spinel tin nitride (space group No. 227) was studied in DFT (r2SCAN), where its total spin moment equals 0.00 μB/formula unit.

Within r2SCAN+U, FeB2O4 (space group No. 122) (remark: the magnetic order is undecided) is found to have a net magnetic moment of 1.3 μB per formula unit.

Within DFT (LDA), BaLaMn2S5 (space group No. 123) (remark: other calculations of this phase find no net moment) is found to have a magnetic moment per formula unit of 6.40 μB.

Within DFT (r2SCAN), SrLaNi2O6 (space group R32) is found to have a magnetic moment of 1.0 μB/formula unit.

Within r2SCAN+rVV10, ScPaF8 (space group No. 89) is found to have a total magnetic moment of 0.00 μB per formula unit.

chalcopyrite magnesium silicon phosphide was studied in DFT (r2SCAN), where its magnetic moment equals 0.00 μB/formula unit.

Within DFT (r2SCAN), SrSnGeO5 (space group P-1) is found to have a net magnetic moment of 0.00 μB/formula unit.

Within DFT (r2SCAN), NH4GaF4 (space group I-4c2) is found to have a M_tot per f.u. of 0.00 μB.

Within HSE06+D3, BaYAgTe3 (space group No. 63) is found to have a total spin moment of 0.00 μB per formula unit.

MnCoNi6 (space group No. 123) was studied in revPBE, where its magnetic moment equals 9.17 μB per formula unit.

Na4Li2GeSbS2 (space group No. 6) was studied in vdW-DF3-opt2, where its total magnetic moment per formula unit equals 0.00 μB.

CoAl2 (space group No. 164) was studied in DFT-PBE (remark: other calculations of this phase find no net moment), where its net magnetic moment equals 0.55 μB per formula unit.

BaWNF5 (space group No. 4) was studied in HSEsol, where its net magnetic moment equals 0.00 μB per formula unit.

Within DFT (r2SCAN), Cr2AlB2 MAB phase is found to have a net magnetic moment of 0.00 μB/formula unit.

Within optB86b-vdW, zirconium diselenide (space group No. 186) is found to have a total spin moment of 0.00 μB/formula unit.

ZrNbMoMn3 (space group No. 186) was studied in DFT (r2SCAN), where its net magnetic moment equals 0.00 μB per formula unit.

Ru2Co3 (space group No. 71) was studied in hybrid DFT (HSE06) (remark: another spin order may be lower), where its total magnetic moment per formula unit equals 6.58 μB.

TlLu3V4O16 (space group No. 115) was studied in DFT (r2SCAN), where its net moment equals 0.00 μB/formula unit.

Within TASK, GdI3O9 (space group No. 14) is found to have a total magnetic moment of 7.00 μB per formula unit.

K2CuPd3F12 (space group C2/m) was studied in r2SCAN+U, where its net moment per formula unit equals 0.00 μB.

Lu2CoO4 (space group No. 62) was studied in DFT (r2SCAN), where its M_tot per f.u. equals 0.00 μB.

Within DFT (r2SCAN), InHfIrO6 (space group No. 102) is found to have a total magnetic moment of 0.00 μB per formula unit.

ScC2O4Br3 (space group No. 12) was studied in r2SCAN+rVV10, where its magnetic moment equals 0.00 μB/formula unit.

ZrGe2O6 (space group No. 162) was studied in DFT (r2SCAN), where its magnetic moment per formula unit equals 0.00 μB.

Li2TiCl5 (space group No. 10) was studied in DFT (r2SCAN), where its total spin moment equals 0.00 μB per formula unit.

Pd7RhS8 (space group No. 6) was studied in DFT (r2SCAN), where its magnetic moment equals 0.00 μB per formula unit.

VRuCu2 (space group No. 123) was studied in DFT-PBEsol, where its magnetic moment equals 0.09 μB/formula unit.

Within DFT-PBE, CrVO4 (space group Cc) is found to have a total spin moment of 0.00 μB per formula unit.

MnRhNiGa (space group No. 47) was studied in DFT (LDA) (remark: another spin order may be lower), where its net moment equals 4.32 μB/formula unit.

Within r2SCAN+rVV10, AgCu3In4Te8 (space group P1) is found to have a magnetic moment per formula unit of 0.00 μB.

NaMnF3 (space group Pnma) was studied in revPBE+D3 (remark: in its own antiferromagnetic order), where its total spin moment equals 0.00 μB per formula unit.

Within r2SCANh, RbReO3 (space group No. 65) is found to have a net magnetic moment of 0.00 μB/formula unit.